Q: What does DFT-HSE06 give for the (001) face of arsenopyrite-type IrN2 (film 6.9 angstroms in thickness) (remark: doubtful: the k-mesh, or the interpolation on it, may be too coarse)?
A: The workfunction is 5.29 eV.